Calculated properties

CsVN2 (space group #227) / r²SCAN+rVV10 / bulk modulus 119 GPa
CoMnSeO6 (space group #15) / r²SCAN+SOC / magnetic anisotropy constant 0.95 MJ/m³ / magnetic anisotropy energy 0.51 meV per magnetic atom / magnetic anisotropy field 4.4 T / magnetic hardness parameter 2.01 / bound on the energy product 59 kJ/m³ / spin magnetisation 0.54 T
parawollastonite (CaSiO3), fluorine-on-oxygen substitution, 4e site (0.24, 0.63, 0.01) / r²SCAN with HSE06 band edges / transition level above valence band (+1/-1) 4.89 eV / transition level below conduction band (+1/-1) 1.82 eV
NH4In(HPO3)2 (space group #186) / r²SCAN+rVV10 / electron mass (in the ab plane) 0.55 m_e / electron mass (along c) 1.6 m_e
D022 VPt3 (space group #139), +3% biaxial strain parallel to (100) / MACE-MPA-0 (machine-learned potential) / energy relative to the unstrained cell 23.21 meV/atom / mean in-plane stress, positive in tension 7.578 GPa
Ba3AlO5 (space group I4/mcm) / r²SCAN+rVV10 / formation energy -2.91 eV per atom
Ca4ZnAl3 (space group Pmm2) / DFT (r2SCAN) / interband ε2 (0.5 eV) 34 / interband ε2 (0.75 eV) 30 / interband ε2 (1 eV) 30 / interband ε2 (1.25 eV) 29 / interband ε2 (1.5 eV) 23 / interband ε2 (2 eV) 12
beta-Bi2Mo2O9 / DFT (r2SCAN) (remark: of the electrons alone, at long wavelengths) / refractive index 2.23 / birefringence 0.0465
Ba2AlTaO6 (space group #225), tungsten-on-tantalum substitution, on 1 of 4 sublattice sites / optB88-vdW / net spin moment of the cell 1 μB / largest spin moment on one atom 0.627 μB
2H-AgCoO2, vacancy on the silver sublattice / hybrid DFT (HSE06) / transition level above valence band (0/-1) 0.25 eV / transition level below conduction band (0/-1) 2.51 eV
CsAgTe (space group #194) / DFT (PBEsol) / density 5.651 g/cm³ / mean distance to the nearest neighbour 3.133 Å / lattice constant a 4.773 Å / lattice constant c 10.97 Å / mean distance from the Cs site to its 12 nearest neighbours 3.888 Å
Rb2NaAlCl6 (space group #225) / r²SCAN+rVV10 / field gradient Vzz (Rb) 0.00 ×10²¹ V/m² / field gradient Vzz (Na) 0.00 ×10²¹ V/m² / field gradient Vzz (Al) 0.00 ×10²¹ V/m² / field gradient Vzz (Cl) 10.7 ×10²¹ V/m² / field gradient's asymmetry (Cl) 0.00 / quadrupole coupling size (Cl) 21.0 MHz
FeCo2 (space group Cmmm) / DFT (r2SCAN) / wavelength (dip in reflectance) 650 nm / reflectance (dip in reflectance) 52 %
amorphous Zn0.8Si0.2O1.2 on GaN / r²SCAN with hybrid band edges (remark: a learned potential made the glass; this method failed a lab check: barrier for electrons) / electron barrier 0.42 eV
ZnAlPSe (space group #160) / DFT (r2SCAN) / density 3.91 g/cm³ / energy above competing phases 9 meV/atom / cohesive energy 3.53 eV/atom
Al4PAsSb2 (space group I-4) / hybrid DFT (HSE06) / theoretical band gap 1.78 eV